First-principles data

Task: estimate the DFT-r2SCAN result for the (110) surface of Ge7Si25 (P1, No. 1) (terminated by GeSi7 over 8 Si and, on the other side, terminated by Ge4Si4 over Ge2Si6).
Answer: mean surface excess energy per unit area 1.40 J m⁻² and average isotropic surface stress (positive = tensile) 1.1 N/m

Q: What does DFT-r2SCAN give for the (100) surface of FeMn4Ti5 (P4/mmm, No. 123) (terminated by 5 Ti over Mn4Fe and, on the other side, terminated by Mn4Fe over 5 Ti)?
A: The mean surface excess energy per unit area is 1.85 J m⁻² and the average isotropic surface stress (positive = tensile) is 2.2 N/m.

Task: estimate the DFT-r2SCAN result for the (101) surface of Au5CaZn (I-4m2, No. 119) (terminated by Zn over 2 Au and, on the other side, terminated by Ca over Au).
Answer: mean surface excess energy per unit area 0.98 J m⁻² and average isotropic surface stress (positive = tensile) 0.9 N/m

Q: What does DFT-r2SCAN give for the (001) surface of Ag2BaSn2 (I4/mmm, No. 139) (terminated by Sn over 2 Ag and, on the other side, terminated by Ba over Sn)?
A: The mean surface excess energy per unit area is 0.81 J m⁻² and the average isotropic surface stress (positive = tensile) is -0.2 N/m.

Q: What does DFT-r2SCAN give for the (001) surface of Y3Si4 (Cmcm) (ending in Si over Y and, on the other side, ending in Y over Si)?
A: The mean surface excess energy per unit area is 1.06 J m⁻² and the average isotropic surface stress (positive = tensile) is 1.1 N/m.

Q: What does DFT-r2SCAN give for the (001) surface of Al8CoSc2 (P4/mmm, No. 123) (terminated by ScAl over 2 Al and Co and, on the other side, terminated by 2 Al over ScAl, 2 Al and Co)?
A: The mean surface excess energy per unit area is 1.43 J m⁻² and the average isotropic surface stress (positive = tensile) is 1.8 N/m.

Task: estimate the DFT-r2SCAN result for the (11-23) surface of B4O12Sc3Y (R32, No. 155) (terminated by O over a half-occupied layer of B, Y, O (out of 3 O), O, O, a half-occupied layer of Sc, B, O, 2 O, a half-occupied layer of O and Sc and, on the other side, terminated by a half-occupied layer of O over a half-occupied layer of Sc, B, 2 O, 2 O (out of 3 O), a half-occupied layer of B, Sc, 2 O, 2 O and B).
Answer: mean surface excess energy per unit area 1.07 J m⁻², occupied surface-state energy relative to the VBM 0.74 eV, empty surface state depth below E_C 0.35 eV and average isotropic surface stress (positive = tensile) 0.9 N/m

Task: estimate the DFT-r2SCAN result for the (001) surface of PdPt3V2 (Pmm2, No. 25) (terminated by Pt over V, Pt and Pt and, on the other side, terminated by Pd over V).
Answer: mean surface excess energy per unit area 2.11 J m⁻² and average isotropic surface stress (positive = tensile) 2.8 N/m

Task: estimate the DFT-r2SCAN result for the (11-20) surface of Sc2Co12P7 (P-6) (ending in Sc (out of Sc2P) over CoP and, on the other side, ending in Co over ScP (out of Sc2P), Co and P).
Answer: mean surface excess energy per unit area 2.24 J m⁻² and average isotropic surface stress (positive = tensile) 0.0 N/m

Task: estimate the DFT-r2SCAN result for the (101) surface of Bi2TiZr3 (Immm, No. 71) (terminated by a half-occupied layer of Bi over Zr).
Answer: mean surface excess energy per unit area 1.35 J m⁻² and average isotropic surface stress (positive = tensile) 1.3 N/m

Q: What does r2SCAN+U+rVV10 give for the (001) surface of CrI3Rb (C2/c, No. 15) (terminated by Rb over 2 I and, on the other side, terminated by I over Cr)?
A: The mean surface excess energy per unit area is 0.28 J m⁻², the empty surface state depth below E_C is 0.20 eV and the average isotropic surface stress (positive = tensile) is 0.1 N/m.

Q: What does DFT-r2SCAN give for the (10-11) surface of Sc5SiSn3 (P6_3/mcm, No. 193) (terminated by Sc2Si over Sn and, on the other side, terminated by Sn over Sc)?
A: The mean surface excess energy per unit area is 1.26 J m⁻² and the average isotropic surface stress (positive = tensile) is 0.8 N/m.

Q: What does DFT-r2SCAN give for the (110) surface of AgCuF8Ni2 (Cmmm, No. 65) (terminated by 2 F over 2 Ni and, on the other side, terminated by 2 F over AgCu)?
A: The mean surface excess energy per unit area is 0.60 J m⁻² and the average isotropic surface stress (positive = tensile) is 1.2 N/m.

Task: estimate the r2SCAN+rVV10 result for the (101) surface of MnSe7Y4 (Cm, No. 8) (terminated by Se over Se, Se and Y and, on the other side, terminated by Se over Se and Se).
Answer: mean surface excess energy per unit area 0.61 J m⁻² and average isotropic surface stress (positive = tensile) 0.8 N/m

Q: What does DFT-r2SCAN give for the (10-10) surface of Li2NbO6Ta (R3, No. 146) (terminated by 2 O over Li2TaNbO2)?
A: The mean surface excess energy per unit area is 1.29 J m⁻², the occupied surface-state energy relative to the VBM is 0.34 eV and the average isotropic surface stress (positive = tensile) is -0.2 N/m.

Q: What does DFT-r2SCAN give for the (111) surface of CdNdNi4 (F-43m, No. 216) (terminated by Ni over Nd and, on the other side, terminated by Cd over 3 Ni)?
A: The mean surface excess energy per unit area is 1.75 J m⁻² and the average isotropic surface stress (positive = tensile) is 2.2 N/m.